compound & symmetry & functional & result \\
\hline
Al₄HfSc₅ & P4/mmm & DFT-r2SCAN & scandium 3d density of states at the Fermi energy per eV per scandium atom 0.73; hafnium 5d density of states at the Fermi energy per eV per hafnium atom 1.15; aluminum 3p density of states at the Fermi energy per eV per aluminum atom 0.21 \\
SnInSb & Cm & r2SCAN+rVV10 & indium 5s density of states at the Fermi energy per eV per indium atom 0.094; indium 5p density of states at the Fermi energy per eV per indium atom 0.25; tin 5s density of states at the Fermi energy per eV per tin atom 0.061; tin 5p density of states at the Fermi energy per eV per tin atom 0.33; antimony 5s density of states at the Fermi energy per eV per antimony atom 0.047; antimony 5p density of states at the Fermi energy per eV per antimony atom 0.32 \\
InCe₂K₂S₆ & C2/m & r2SCAN+rVV10 & cerium 5d density of states at the Fermi energy per eV per cerium atom 0.007; cerium 4f density of states at the Fermi energy per eV per cerium atom 5.13; indium 5s density of states at the Fermi energy per eV per indium atom 0.00; indium 5p density of states at the Fermi energy per eV per indium atom 0.00; sulfur 3p density of states at the Fermi energy per eV per sulfur atom 0.004 \\
In₂Ir₂Co₂MnTi & P4̄m2 & DFT-r2SCAN & titanium 3d density of states at the Fermi energy per eV per titanium atom 0.38; manganese 3d density of states at the Fermi energy per eV per manganese atom 0.28; cobalt 3d density of states at the Fermi energy per eV per cobalt atom 0.43; iridium 5d density of states at the Fermi energy per eV per iridium atom 0.24; indium 5s density of states at the Fermi energy per eV per indium atom 0.013; indium 5p density of states at the Fermi energy per eV per indium atom 0.17 \\
AuIr₃La₆ & P2₁/m & DFT-r2SCAN & lanthanum 5d density of states at the Fermi energy per eV per lanthanum atom 0.66; lanthanum 4f density of states at the Fermi energy per eV per lanthanum atom 0.064; iridium 5d density of states at the Fermi energy per eV per iridium atom 0.11; gold 5d density of states at the Fermi energy per eV per gold atom 0.040 \\
Mg3Ag2Zn & Cmmm & DFT-r2SCAN & silver 4d density of states at the Fermi energy per eV per silver atom 0.024; zinc 3d density of states at the Fermi energy per eV per zinc atom 0.003 \\
GaHf₄N₂ & Cmcm & DFT-r2SCAN & hafnium 5d density of states at the Fermi energy per eV per hafnium atom 0.46; gallium 4s density of states at the Fermi energy per eV per gallium atom 0.008; gallium 4p density of states at the Fermi energy per eV per gallium atom 0.15; nitrogen 2p density of states at the Fermi energy per eV per nitrogen atom 0.060 \\
Pd₂Ba₅Sb & I4/mcm & DFT-r2SCAN & barium 5d density of states at the Fermi energy per eV per barium atom 0.86; palladium 4d density of states at the Fermi energy per eV per palladium atom 0.12; antimony 5s density of states at the Fermi energy per eV per antimony atom 0.026; antimony 5p density of states at the Fermi energy per eV per antimony atom 0.28 \\
Ga₃CoMg₂ & Cmcm & DFT-r2SCAN & cobalt 3d density of states at the Fermi energy per eV per cobalt atom 1.01; gallium 4s density of states at the Fermi energy per eV per gallium atom 0.045; gallium 4p density of states at the Fermi energy per eV per gallium atom 0.24 \\
Pd5CdAs & P4/mmm & DFT-r2SCAN & palladium 4d density of states at the Fermi energy per eV per palladium atom 0.19; cadmium 4d density of states at the Fermi energy per eV per cadmium atom 0.016; arsenic 4s density of states at the Fermi energy per eV per arsenic atom 0.048; arsenic 4p density of states at the Fermi energy per eV per arsenic atom 0.40 \\
PuHgBaTe₃ & P2₁/m & r2SCAN+rVV10 & barium 5d density of states at the Fermi energy per eV per barium atom 0.066; mercury 5d density of states at the Fermi energy per eV per mercury atom 0.014; plutonium 6d density of states at the Fermi energy per eV per plutonium atom 0.049; plutonium 5f density of states at the Fermi energy per eV per plutonium atom 0.20; tellurium 5s density of states at the Fermi energy per eV per tellurium atom 0.002; tellurium 5p density of states at the Fermi energy per eV per tellurium atom 0.21 \\
Fe2Rh9Cu & P4/mmm & DFT-r2SCAN & iron 3d density of states at the Fermi energy per eV per iron atom 0.40; rhodium 4d density of states at the Fermi energy per eV per rhodium atom 1.01; copper 3d density of states at the Fermi energy per eV per copper atom 0.35 \\